{"formula": "Ba4Hg3In", "sg": "I4/mmm, tetragonal", "xc": "r2SCAN", "nearest neighbours (Ba–Hg) [Å]": 3.61, "nearest neighbours (Ba–In) [Å]": 3.64}
{"formula": "Cu2TiS3", "sg": "Cc, monoclinic", "xc": "r2SCAN", "electrons per atom (filled shells, Cu 3d)": 9.7, "band centre from the valence band top (filled shells, Cu 3d) [eV]": -2.06, "electrons per atom (filled shells, Ti 3d)": 2.6, "band centre from the valence band top (filled shells, Ti 3d) [eV]": -2.82, "electrons per atom (filled shells, S 3p)": 4.8, "band centre from the valence band top (filled shells, S 3p) [eV]": -3.92}
{"formula": "Rh3Zn2Sn", "sg": "P-3m1, trigonal", "xc": "PBEsol with spin–orbit coupling", "plasma energy [eV]": 4.5, "root mean square Fermi speed [×10⁶ m/s]": 0.64, "states of both spins at Fermi level [per eV per atom]": 0.27, "electron phonon coupling lambda": 0.07, "transport electron phonon coupling": 0.09, "phonon energy below which half of the transport coupling lies [meV]": 15}
{"formula": "BaAl2SnS6", "sg": "C2/c", "xc": "r2SCAN+rVV10", "calculated least direct gap slope with log volume [eV]": -0.88, "hydrostatic bulk modulus [GPa]": 55.2}
{"formula": "Zr3Si2/Si(001) interface, with interfacial Te", "xc": "r2SCAN", "interface energy [J/m²]": 0.90}
{"formula": "Sc6Ga3O2", "sg": "I4/mmm", "xc": "r2SCAN+rVV10", "shear modulus [GPa]": 50, "Young's modulus [GPa]": 127}
{"formula": "Fr2RbSbBr6", "sg": "Fm-3m, cubic", "xc": "r2SCAN+rVV10", "energy above hull [meV/atom]": 55, "density [g/cm³]": 4.47, "formation energy with spin-orbit coupling [eV/atom]": -1.465}
{"formula": "MnCu7", "sg": "Fm-3m", "xc": "r2SCAN+DMFT at 600 K with a fixed double counting", "magnetic ions' share of the states at the poorer edge of the gap by DMFT, taken as 0 if there is no gap or a wide band sets it [%]": 0.00, "mean lasting moment of the Mn atoms by DMFT [μB]": 3.46}